TbBi2O4Br(114) slab (P4/mmm, tetragonal), outermost layer BiO2, subsurface TbBr | r2SCAN (remark: 4f levels left out) | position of filled surface states above the valence band edge 0.23 eV | isotropic part of the surface stress tensor (positive for tension) -0.5 N/m
Ba2CrNbO6 (P63/mmc), (10-10) surface, ending in half a plane of O over Ba3Nb2O2 | r²SCAN+U | position of filled surface states above the valence band edge 1.26 eV | isotropic part of the surface stress tensor (positive for tension) 0.0 N/m
Ta2O5 (C2/m), (010) surface, ending in Ta2O5 over Ta2O5 | r2SCAN | position of filled surface states above the valence band edge 0.42 eV | isotropic part of the surface stress tensor (positive for tension) 3.8 N/m
MgZnMnF6 (P-31c), (10-12) surface, ending in 2 F over 2 F and MgZn | r²SCAN+U | position of filled surface states above the valence band edge 0.29 eV | isotropic part of the surface stress tensor (positive for tension) 0.8 N/m
Sr3(BO3)P(0001) slab (P63/mmc, hexagonal), outermost layer half a plane of P, subsurface Sr | r2SCAN | position of filled surface states above the valence band edge 1.37 eV | energy of the lowest unoccupied surface state below the CBM 0.97 eV | isotropic part of the surface stress tensor (positive for tension) -0.5 N/m
SrRh2O4(001) slab (Pmmn, orthorhombic), outermost layer half a plane of O, subsurface half a plane of Rh, Sr, half a plane of O and 4 O | r2SCAN | position of filled surface states above the valence band edge 0.83 eV | energy of the lowest unoccupied surface state below the CBM 0.76 eV | isotropic part of the surface stress tensor (positive for tension) 1.2 N/m
Rb4P2S6·6H2O (P21/c), (11-1) surface, ending in 4 H (out of RbS2H4) over O, O (out of RbO), Rb, Rb (out of RbO), RbS2 (out of RbS2H4) and H | r2SCAN | position of filled surface states above the valence band edge 0.19 eV | isotropic part of the surface stress tensor (positive for tension) 0.2 N/m
Ba3As14 (P21/c), (011) surface, ending in As over half a plane of As, Ba, As, As and 2 As | r²SCAN+rVV10 | position of filled surface states above the valence band edge 0.21 eV | isotropic part of the surface stress tensor (positive for tension) 0.3 N/m
thortveitite-type Y2Si2O7(111) slab, outermost layer O, subsurface YO | r2SCAN | position of filled surface states above the valence band edge 0.20 eV | energy of the lowest unoccupied surface state below the CBM 0.41 eV | isotropic part of the surface stress tensor (positive for tension) -0.1 N/m
Cd4TeSe3(210) slab (P-43m, cubic), outermost layer half a plane of Se, subsurface Cd | r²SCAN+rVV10 | position of filled surface states above the valence band edge 0.83 eV | isotropic part of the surface stress tensor (positive for tension) 0.2 N/m
Y6MoO12(0001) slab (R-3, rhombohedral), outermost layer 3 O, subsurface 3 O and 3 Y | r2SCAN | position of filled surface states above the valence band edge 0.18 eV | isotropic part of the surface stress tensor (positive for tension) 1.8 N/m
Rb3AsO4(010) slab (Pnma, orthorhombic), outermost layer Rb, subsurface O | r2SCAN | position of filled surface states above the valence band edge 0.18 eV | isotropic part of the surface stress tensor (positive for tension) 0.4 N/m
Cs(NH3)OH(001) slab (P21/c, monoclinic), outermost layer H (out of CsH2), subsurface O, O, H, CsH (out of CsH2), H, N, H, 2 H, Cs, H, N, N, H, Cs, 2 H, H, N, H and CsH2 | r²SCAN+rVV10 | position of filled surface states above the valence band edge 0.80 eV | energy of the lowest unoccupied surface state below the CBM 1.15 eV | isotropic part of the surface stress tensor (positive for tension) -0.1 N/m
NiMn(SeO4)2(10-11) slab (P-3m1, trigonal), outermost layer half a plane of Ni, subsurface 2 O | r²SCAN+U | position of filled surface states above the valence band edge 0.87 eV | isotropic part of the surface stress tensor (positive for tension) -0.2 N/m
CsSb(PO4)2 (P-3), (10-11) surface, ending in half a plane of Cs over O | r2SCAN | position of filled surface states above the valence band edge 0.57 eV | energy of the lowest unoccupied surface state below the CBM 0.15 eV | isotropic part of the surface stress tensor (positive for tension) 0.9 N/m
C2H10Ga2Ge4N2O12(1-20) slab (P-1, triclinic), outermost layer 2 O, subsurface 2 H | r²SCAN+rVV10 | position of filled surface states above the valence band edge 0.61 eV | isotropic part of the surface stress tensor (positive for tension) 0.5 N/m